First-principles data

When the (110) surface of ZnGa₂GeP₄ in I-42m is calculated with r²SCAN, the E_surf is 0.91 J/m². We ran r²SCAN on Ca₂Pt₃AgZn₄ in P-4m2 and found that its volume-normalized absorption cross section of a small nanosphere in water (400–700 nm) is 23 μm²/μm³ and its volume-normalized absorption cross section of a small nanosphere in water (700–1350 nm) is 4.8 μm²/μm³. We ran r²SCAN on FeCoIr₆ in P4/mmm and found that its average Bader volume of Fe is 8.9 Å3, its average Bader volume of Co is 9.2 Å3 and its average Bader volume of Ir is 15.2 Å3. We ran HSE06 with spin–orbit coupling on conduction-band electrons in HgGa₄As₄Se in R3m and found that its thermoelectric power at 600 K and a carrier density of 1e+18 cm⁻³ is -234 uV/K and its thermoelectric power at 600 K and a carrier density of 1e+19 cm⁻³ is -88 uV/K. We ran r2SCAN shifted to the HSE06 gap on Bi₆MgO₄(AsO₄)₄ in P-1 and found that its long-wavelength index of refraction is 2.06, its optical dielectric constant is 4.23, its refractive index at 589 nm is 2.11, its optical birefringence (λ → ∞) is 0.041, its 589 nm birefringence is 0.046 and its νd is 28. When Hg₃O₂Cl₂ in P2₁/c is calculated with HSE06 with spin–orbit coupling, the S (undoped, highest-σ direction, 900 K) is -677 uV/K, the intrinsic S at T = 900 K along the principal axis with the second-largest σ is -573 uV/K and the undoped Seebeck coefficient along the third-best conducting direction at 900 K is -527 uV/K. When Ba₃Zn₁₀In in Immm is calculated with r²SCAN, the reflectance at a wavelength of 450 nm is 64 %, the reflectance at a wavelength of 550 nm is 69 %, the reflectance at a wavelength of 633 nm is 67 % and the reflectance at a wavelength of 650 nm is 67 %. When the (2-21) surface of Ca₄ZrN₄ in P-1 (top layer CaN (out of Ca₄ZrN₄), then Ca₃ZrN₃ (out of Ca₄ZrN₄) and Ca₄ZrN₄) is calculated with r²SCAN, the energy of filled surface states above the top of the valence band is 0.29 eV, the lowest empty surface level below the bottom of the conduction band is 1.17 eV and the direction-averaged surface stress (tensile positive) is -0.3 N/m. When MgBeSn2P2As2 in P1 is calculated with GGA-PBEsol, the lowest q = 0 optical phonon frequency ν_opt (minus sign if imaginary) is 73.26 1/cm. When PtNiGa in C2/m is calculated with MACE-MPA-0 (machine-learned potential), the mean atomic volume is 13.6 Å3/atom. We ran r²SCAN on the (311) surface of L21 Fe₂TiSb and found that its E_surf is 1.58 J/m². When SnSi4Ge2C in Cm (-1.5% biaxial strain in the (001) plane) is calculated with GFN1-xTB (tight binding), the lowest q = 0 optical phonon frequency ν_opt (minus sign if imaginary) is -46.19 1/cm. We ran r²SCAN on the (0001) surface of In₃Se₂ in R-3m and found that its r2SCAN E_ads(H₂O, molecular) is -0.37 eV. We ran r²SCAN on the O 1s level in R-phase bismuth ferrite (reference: IrO2, in space group 136) and found that its binding energy with respect to the top of the valence band is 528.14 eV, its chemical shift of the core level is -1.86 eV, its initial-state component of the XPS chemical shift is -2.46 eV and its core-level shift due to final-state effects is 0.60 eV. We ran r2SCAN+U on ZnFeF₄ in Cmmm and found that its isochoric specific heat capacity (298 K) is 0.656 kJ/(kg K). We ran r2SCAN+rVV10 on C₁₄H₉Cl₂N in P-1 and found that its 24 component of the elastic stiffness tensor in Voigt notation is 0.0 GPa, its 25 component of the elastic stiffness tensor in Voigt notation is -2.1 GPa, its 26 component of the elastic stiffness tensor in Voigt notation is 1.9 GPa, its 34 component of the elastic stiffness tensor in Voigt notation is 3.1 GPa, its 35 component of the elastic stiffness tensor in Voigt notation is 2.6 GPa and its 36 component of the elastic stiffness tensor in Voigt notation is 1.0 GPa. We ran r2SCAN+rVV10 on LiOH(001) (P4/nmm) on a Cu₃TaS₄(100) (P-43m) substrate and found that its shortest nearest-neighbor distance across the interface is 2.18 Å. We ran r²SCAN on CrRh₅Pt₂ in I4/mmm and found that its λ at the reflectance dip is 410 nm and its dip reflectivity R_dip is 71 %. When LiSrAlF6 in P-31c is calculated with r2SCAN0, the C33 is 110 GPa, the C44 is 47.7 GPa and the C66 is 34.0 GPa. We ran r²SCAN on TbNi₄Si in Cmmm and found that its spectral width of the hyperbolic regime is 0.00 eV and its interband ε2 averaged over 800–2500 nm is 48. When conduction-band electrons in Dy₂B₄C in Immm is calculated with r2SCAN with spin–orbit coupling (remark: The undoped crystal's own electrons and holes change the coefficient by 10 μV/K or more up to 10²¹ per cm³ at 300 K, up to 10²¹ at 600 K and up to 10²¹ at 900 K, and the second set's often at heavier doping and lower temperature too. Those values hang on the overlap, and on giving electrons and holes the same relaxation time. r2SCAN can close a real gap), the thermoelectric power at 900 K and a carrier density of 1e+18 cm⁻³ is -9 uV/K, the thermoelectric power at 900 K and a carrier density of 1e+19 cm⁻³ is -9 uV/K, the thermoelectric power at 900 K and a carrier density of 1e+20 cm⁻³ is -9 uV/K and the thermoelectric power at 900 K and a carrier density of 1e+21 cm⁻³ is -6 uV/K. We ran r2SCAN+rVV10 on C₁₄H₁₅NO₂S in P-1 and found that its hull distance is 177 meV atom⁻¹, its crystal binding energy relative to isolated atoms is 4.89 eV per atom and its ρ_calc is 1.43 g/cm3. When SnPbSi₂O₈ in C2/m is calculated with LDA, the mean atomic volume is 10.1 Å3/atom. We ran r2SCAN+rVV10 with HSE06 band edges on a nitrogen-for-sulfur substitution (N_{S}) in Ba₂SeS in R-3m (under the most favorable growth conditions for the defect) and found that its E_form at the VBM (q = +2) is 0.00 eV, its E_form at the VBM (q = 0) is 1.66 eV and its E_form at the VBM (q = -1) is 3.48 eV.